First-principles data

r2SCAN's bands fitted to HSE06's (with spin-orbit coupling) gives AgCuGeHgTe4 (I-4) (temperature: 300, bands: hse06, doping: 20) a band gap of the bands used, in HSE06 with spin-orbit coupling, negative for an overlap of 0.06 eV.